According to r²SCAN with independent particles and HSE06's gap, where absorption reaches 1 per μm, NaMgP [Pnma, orthorhombic] (gap: HSE06, wavelength: 400, thickness: 500) has a photon energy at which the absorption coefficient reaches 1 μm⁻¹ of 2.61 eV.